crystal & symmetry & theory & resistivity from phonons at 300 K (in the basal plane) [μΩ cm] & resistivity from phonons at 300 K (along c) [μΩ cm] & electron-phonon coupling constant λ & electrons' mean free path at 300 K [nm] \\
\hline
TiRuRh2 & P4/mmm & r2SCAN meta-GGA & 18.87 & 15.63 & 0.712 & 4.275 \\
intermetallic ZrCuAl5 & P4/mmm, tetragonal & r2SCAN meta-GGA & 29.59 & 41.19 & 0.972 & 3.894 \\
intermetallic Zr3IrGa5 & P-62m, hexagonal & r2SCAN meta-GGA & 57.29 & 42.72 & 0.406 & 5.163 \\
intermetallic HfTiTaSn & P4mm, tetragonal & r2SCAN meta-GGA & 31.89 & 35.40 & 0.406 & 4.787 \\